PBEsol gives Y2Hf3TiRh6 in I4mm, tetragonal a cell volume V of 416.7 Å³ and a number of formula units Z of 2.